DFT results

FeW5Nb6 (Immm) / r²SCAN / magnetic moment 0.00 Bohr magnetons per atom
Ga4Ir3Co (I4/mmm) / r²SCAN / magnetic moment 0.00 Bohr magnetons per atom
GaCo3Sc2(10-10) surface (P63/mmc), 8.6 Å film / GGA-PBEsol / magnetic moment 0.19 Bohr magnetons per atom
RuTi8Ga7F48 (P-1) / HSE / magnetic moment 0.11 Bohr magnetons per atom
Y2CuGe2O8 (Cm) / r²SCAN / magnetic moment 0.00 Bohr magnetons per atom
Al2CuCoIr2Ti2 (P-4m2), spins up-up-down / DFT-LDA / magnetic moment 0.04 Bohr magnetons per atom
hcp cobalt, -1.6% uniaxial strain along [1-100] / HISS / magnetic moment 1.94 Bohr magnetons per atom [experimental value: unstrained Co (hcp, P63/mmc): saturation moment per atom = 1.7 μB]
Mg2Sb2Te5 (P-3m1) / rev-vdW-DF2 / magnetic moment 0.00 Bohr magnetons per atom
HfCo2NiO6 (R3) / TASK / magnetic moment 0.55 Bohr magnetons per atom
NpY2Cs3S6 (C2/m) / r2SCAN+rVV10 / magnetic moment 0.00 Bohr magnetons per atom
TiRuO4 (P2/c) / r²SCAN / magnetic moment 0.00 Bohr magnetons per atom
MnMgB2O5 (P-1) / r2SCAN+U / magnetic moment 0.00 Bohr magnetons per atom
Ba3Gd4O9 (R32) / r²SCAN (remark: the magnetic order is undecided) / magnetic moment 0.00 Bohr magnetons per atom
BiRuO4 (P21/c) / r2SCAN+U / magnetic moment 0.00 Bohr magnetons per atom
Nb2TiO6 (P42/mnm) / r2SCAN+U / magnetic moment 0.00 Bohr magnetons per atom
Ir2Ba3O9 (R-3c) / r²SCAN / magnetic moment 0.00 Bohr magnetons per atom